We ran r2SCAN+rVV10 on Na2InGa3I6 in C2/m and found that its In 5s orbital occupancy per atom is 1.9, its occupied In 5s band centre relative to the VBM is -3.22 eV, its In 5p orbital occupancy per atom is 1.1, its Ga 4s orbital occupancy per atom is 2.0, its occupied Ga 4s band centre relative to the VBM is -4.15 eV and its Ga 4p orbital occupancy per atom is 1.1.

When NbVW in Cmme is calculated with r²SCAN, the product of resistivity and electron mean free path along the least favourable axis is 10.5 ×10⁻¹⁶ Ω m².

When V_{Ti} in Bi6Ti3TeO18 in P1 (crystallographic site 1a located at 0.36, 0.04, 0.78) is calculated with HSE06, the trap level E_t − E_v (+1/0) is 0.79 eV, the donor ionization energy (+1/0) is 2.96 eV, the acceptor ionization energy (0/-1) is 1.50 eV, the trap depth E_c − E_t (0/-1) is 2.24 eV, the trap level E_t − E_v (-1/-2) is 1.55 eV and the trap depth E_c − E_t (-1/-2) is 2.19 eV.

We ran HSE06 on TiW6O2N10 in C2/m and found that its HSE06 bulk modulus is 286 GPa, its shear modulus calculated with the HSE06 hybrid functional is 200 GPa, its elastic modulus E at the HSE06 level is 486 GPa and its characteristic acoustic impedance is 79.6 MRayl.

When Mg14NiVO16 in P4/mmm (at 600 K) is calculated with r2SCAN+U, the median phonon MFP for thermal transport is 78 nm, the median group velocity of heat-carrying phonons is 5.9 km/s and the median lifetime of the phonons responsible for heat conduction is 14 ps.

When Zr_{La} in Li5La5Si4N12 in P-4b2 (Wyckoff 2d, x = 0, y = 0.5, z = 0.5, most favourable chemical potentials for this defect) is calculated with r2SCAN with HSE06 band edges (remark: further charges may be stable), the ΔH_f (E_F = E_VBM + E_g/2) is 0.77 eV.

When N_{S} in Ag3AsS4 in Pmn21 (2a site at x = 0, y = 0.1, z = 0.61, growth conditions giving the lowest defect formation energy) is calculated with r2SCAN with HSE06 band edges, the formation energy (charge +2, Fermi level at VBM) is 3.76 eV, the formation energy (charge +1, Fermi level at VBM) is 3.82 eV, the formation energy (charge 0, Fermi level at VBM) is 3.56 eV and the formation energy (charge -1, Fermi level at VBM) is 4.23 eV.

When CrNiB in C2/m is calculated with r²SCAN, the formation energy per atom is -0.27 eV atom⁻¹.

When a sheet of TiCl2 in R3m (4 layers) is calculated with HSE06+D3(BJ), the calculated direct gap E_g,dir is 1.480 eV and the harmonic mean of the directional hole effective masses is 0.454 mₑ.

When the (Al_{La}–N_{O}) defect complex in hexagonal La2O3 is calculated with HSE06 (remark: the host may rearrange around Al_La–N_O(+7); Al_La–N_O(+7) may not be converged; the host may rearrange around N_O(+7); N_O(+7) may not be converged), the binding energy E_b for Al_{La}^0 + N_{O}^+7 -> (Al_{La}-N_{O})^+7 (positive means attraction) is 1.68 eV.

We ran HSE06 on cubic GeTe in Fm-3m and found that its calculated energy band gap is 0.42 eV. Experiment gives GeTe (R3m) an optical gap of 0.8 eV (crystalline, approximate absorption edge, probably Burstein-shifted above the true gap).

We ran HSE06 + spin-orbit coupling on free holes in Ca2LaAgSe4 in P2/m and found that its maximum PF/τ at 300 K is 22 ×10¹⁰ W/(m K² s), its maximum PF/τ at 600 K is 43 ×10¹⁰ W/(m K² s) and its maximum PF/τ at 900 K is 52 ×10¹⁰ W/(m K² s).

We ran r²SCAN on a LaNiGa(100) slab in P21/c (treated as non-magnetic) and found that its E_surf is 0.97 J/m^2.

We ran HSE06 on RhCu2Ag2 in C2/m and found that its average DOS within approximately ±0.4 eV of the Fermi level is 0.299 states/eV per atom, its G_H is 32.78 GPa, its E_VRH is 90.46 GPa, its highest Γ-point phonon frequency of the simulation cell is 196.5 cm^-1, its mixing energy relative to RhCu4 and RhAg4 in the I4/m structure is 59.19 meV atom⁻¹ and its Poisson's ratio (Voigt–Reuss–Hill average) is 0.380.

When NiIr2 in Cm is calculated with HSE06, the calculated energy band gap is 0.00 eV.

When Rb2CeBiSe4 in P2/m is calculated with r2SCAN+rVV10, the occupied Bi 6s band centre relative to the VBM is -11.14 eV, the Bi 6p orbital occupancy per atom is 2.2, the Se 4p orbital occupancy per atom is 4.8 and the occupied Se 4p band centre relative to the VBM is -2.71 eV.